Calculated properties

[r²SCAN] orthorhombic MgNiSc (#63): conventional cell volume = 223.2 Å³, number of atoms in the cell = 12
[PBEsol] LiScSeTe (R3m): cell volume (hexagonal axes, 12 atoms) = 267.6 Å³
[r2SCAN+rVV10] Y3O3(O2)2 (Cm): conventional cell volume = 262.0 Å³, number of atoms in the cell = 20, volume per atom = 13.10 Å³
[HSE06] cubic CuMo6Pt (#200): volume of the unit cell (Z = 1) = 119.0 Å³
[HSE06] KMn3O4 (I-4): volume of the conventional unit cell (Z = 2) = 218.1 Å³
[PBE] AuCuFe2Bi2 (P-4m2): conventional cell volume = 113.1 Å³, number of atoms in the cell = 6
[SCAN] SrAg2Se2 (P-3m1): unit cell volume (5 atoms) = 123.0 Å³
[r²SCAN] AcPaO4 (C2/c): unit-cell volume (Z = 4) = 368.2 Å³, volume per atom = 15.34 Å³